First-principles data

Task: estimate the r²SCAN result for trigonal SnInPt4Ba2 [P-3m1].
Answer: L* (CIELAB colour) 75, a* value 1, color parameter b* 11 and C* value in CIELAB color space 11

Q: What does HSE06 give for the AgGaTe2(110) [I-42d]/CdZnTe2(112) [P-4m2] [zincblende (110)] interface, lattice match 2 (remark: not checked against measurements)?
A: The E_v(film) - E_v(substrate) is 0.21 eV and the E_c(film) - E_c(substrate) is -0.26 eV.

Q: What does LDA give for rhombohedral GeBiSe3 [R-3]?
A: The formation energy is -0.30 eV atom⁻¹.

Task: estimate the r2SCAN+U+rVV10 result for monoclinic Mo2KO2Cl6 [C2/m].
Answer: average volume of potassium atoms by Bader partitioning 19.8 Å3, average volume of molybdenum atoms by Bader partitioning 11.3 Å3, average volume of oxygen atoms by Bader partitioning 13.7 Å3 and average volume of chlorine atoms by Bader partitioning 28.2 Å3

Q: What does AM05 give for tetragonal VNa2CsSe4 [I-42m]?
A: The calculated band gap E_g is 1.01 eV.

Q: What does r²SCAN give for Ti6IrSe2 [P-62m]?
A: The G is 72.3 GPa, the elastic modulus is 187 GPa, the Poisson's ratio (μ) is 0.29, the theoretical density is 7.28 g/cm3, the bulk modulus under hydrostatic loading is 148 GPa and the Ranganathan–Ostoja-Starzewski anisotropy index is 0.08.

Q: What does r²SCAN give for trigonal PbGe4O9 [P321]?
A: The average net Bader charge per Pb atom is 1.58 e, the average net Bader charge per Ge atom is 2.51 e and the average net Bader charge per O atom is -1.29 e.

Q: What does r²SCAN give for InSiP3 [Pnma]?
A: The u_rms(P) along a at 298 K is 0.080 Å, the root-mean-square displacement of phosphorus atoms along b at 298 K is 0.081 Å and the r.m.s. amplitude of thermal vibration of P along the c-axis at T = 298 K is 0.086 Å.

Task: estimate the optB88-vdW result for rhombohedral TaZr3Ca4N8 [R-3m].
Answer: average DOS within approximately ±0.4 eV of the Fermi level 0.133 states/eV per atom

Task: estimate the r2SCAN+rVV10 result for cubic TlFrCl3 [Fm-3m].
Answer: cell volume per atom 34.0 Å^3/atom

Task: estimate the the study of adsorption in HSE06+D4 (starting from r2SCAN's structures) result for the (1 0 3) face of tetragonal NbAs [I41md].
Answer: HSE06-D4 E_ad of H -0.98 eV

Q: What does revPBE+D3 give for monoclinic BiTl2P2S7 [C2/c] (remark: D3 may have made this false; it relaxed far from the starting structure)?
A: The unit cell dimension a is 22.676 Å, the lattice constant b is 6.704 Å, the length of lattice vector c is 19.449 Å and the lattice parameter β is 123.48 °.